Simulation summary

Compound; Symmetry; System; Theory; Theoretical electronic band gap [eV]; experimental value
sillenite-type Bi₁₂GeO₂₀; -; -; MS2; 2.53; optical gap = 3.0 eV (approximate absorption edge)
O4 S1 Zn1; No. 216; -; HSE06; 6.50; -
NaCl-type BaPo; -; (110) face, film thickness 10.0 Å; HSE06; 2.10; -
CaZnBiH; P3m1; -; r2SCAN; 0.98; -
Ag3 Al8 Cu2 Ni1; No. 6; -; r2SCAN; 0.00; -
Ag1 Ga5 Se8; No. 5; -; HSE06; 1.24; -
I4 Si1; No. 60; -; HSE06; 3.64; -
Cs1 K1 Po1; No. 129; -; HSE06; 2.20; -
Sr2PtAl; Amm2; -; HSE06; 0.00; -
Ca3Fe4V6O24; P-1; -; r2SCAN+U; 2.74; -
C₃₂H₃₀N₆O₆V₂; No. 2; -; HSE06; 2.88; -
B2 H4 O4; No. 14; -; HSE06; 6.31; -